First-principles data

PET-OMat-S (machine-learned potential) gives Hf3NbN (space group Pm-3m) an isotropic shear modulus μ (Hill approximation) of 83.80 GPa, a Hill-averaged Young's modulus of 214.2 GPa, an elastic stiffness constant C11 of 250.3 GPa, an elastic stiffness constant C12 of 116.2 GPa, an elastic stiffness constant C44 of 97.25 GPa and a νH of 0.278.
r2SCAN meta-GGA predicts that Al2CaSi2 (space group P-3m1) has a bulk modulus B of 67 GPa.
r2SCAN meta-GGA predicts that ErNi2B2 (space group C2/c) has a formation energy per atom of -0.62 eV/atom.
CHGNet 0.3.0 (machine-learned potential) predicts that AlVO4 (space group F-43m) has a lowest optical-branch frequency at the BZ center (negative for an imaginary mode) of -98.46 cm-1.
r2SCAN meta-GGA predicts that Ag_i diffusion in zinc-blende boron arsenide (q=+1) (remark: this method missed its lab check) has an E_mig for diffusion in three dimensions of 1.15 eV.
r2SCAN meta-GGA gives Y2PtSn (space group P21/m) an electron occupation of the 5p subshell per tin atom of 3.3 and a barycentre of the filled part of the Sn 5p band referenced to the Fermi energy of -2.20 eV.
HSE06 hybrid DFT predicts that Sc4SnGeC (space group Cmcm) has a calculated band gap including spin-orbit coupling of 0.00 eV.
r2SCAN meta-GGA predicts that yttrium oxycarbonate (Y2O2(CO3)) (space group C2/c) has a hole mass 19° off the a-axis of 3.6 mₑ, a hole mass along the b-axis of 4.5 mₑ and an effective mass of holes at 19° to the ab-plane normal of 5.0 mₑ.
HSE06 hybrid DFT predicts that Sn2PdBa (space group R-3m) has a lowest optical-branch frequency at the BZ center (negative for an imaginary mode) of 75.73 cm-1.
r2SCAN+rVV10 gives C17H11N5O2 (space group P-1) a formation energy per atom of 0.05 eV/atom.
r2SCAN meta-GGA predicts that Ge3TiO8 (space group Pmmm) (remark: without LO-TO splitting) has a top zone-centre optical mode of 851 cm-1.
PET-OMat-S (machine-learned potential) gives Ti5Sn (space group Cmmm) a formation energy per atom of -0.20 eV/atom.
HSE06 hybrid DFT predicts that Be on Ga's site next to Mg on Ga's site in wurtzite GaN (space group P63mc) (remark: the host may rearrange around Be_Ga–Mg_Ga(+1)) has a total spin moment for q = +1 of 1 Bohr magnetons.
r2SCAN+rVV10 gives P-43n Ag3PO4(110) grown on Fm-3m HfO2(110) a work of separation of 1.74 J/m^2, a closest atomic contact across the interface of 2.11 Å and a potential step due to the interface dipole of 0.0648 eV.
HSE06 hybrid DFT predicts that a La vacancy in amorphous LaSiO (atomic ratio La:Si:O = 18.2:18.2:63.6) (mean over sites) (remark: this method failed its lab check; a learned potential made the glass) has a trap level Et − Ev (-/2-) of 2.58 eV, a trap depth Ec − Et (-/2-) of 3.26 eV, a trap level Et − Ev (2-/3-) of 1.62 eV, a trap depth Ec − Et (2-/3-) of 4.21 eV, a trap level Et − Ev (-/3-) of 2.10 eV and a trap depth Ec − Et (-/3-) of 3.73 eV.
r2SCAN+rVV10 with HSE06 band edges gives O-site F in β-vanadium pentoxide (site 2e at 0.68 0.25 0.0, in equilibrium with the phases into which the crystal would decompose) (remark: further charges may be stable) a defect formation energy of the +1 charge state for EF at the valence band edge of -1.94 eV.
r2SCAN+rVV10 with HSE06 band edges predicts that Sb-site vanadium in BiSb3Te6 (space group R-3m) has a trap level Et − Ev (0/-) of 0.01 eV and a trap depth Ec − Et (0/-) of 0.52 eV.
MS-PBEl predicts that ZrPdNiSi2 (space group I-4m2) has a formation energy per atom of -0.78 eV/atom.
r2SCAN+rVV10 gives quartz-type boron phosphate a G of 90 GPa and an E of 208 GPa.
r2SCAN meta-GGA gives AgCuY2 (space group Fm-3m) a formation energy per atom of -0.25 eV/atom.
r2SCAN+rVV10 predicts that amorphous SiN (atomic ratio Si:N = 74:26, 2.586 g/cc) (remark: a learned potential made the glass) has an E of 152.728 GPa, a CN_avg of 3.737, a mean bond distance of 2.099 Å, a formation energy relative to the pure elements of -0.276 eV/atom and a mean normal stress (positive in compression) of 0.411 GPa.
r2SCAN+rVV10 predicts that ZnCd2Hg2Te5 (space group Cm) has a G of 15 GPa and an E of 41 GPa.
r2SCAN meta-GGA gives SnAlCsF6 (space group Cm) an electron effective mass m* of 0.98 mₑ.
r2SCAN+rVV10 predicts that CoLa4N (space group C2/m) has a principal component of the electric field gradient at the cobalt site of 8.25 ×10²¹ V/m², an EFG asymmetry (Co) of 0.28, a Co quadrupolar coupling constant CQ (absolute value) of 83.7 MHz, a highest-frequency Co NQR line of 17.8 MHz, a principal component of the electric field gradient at the nitrogen site of -2.89 ×10²¹ V/m² and an EFG asymmetry (N) of 0.10.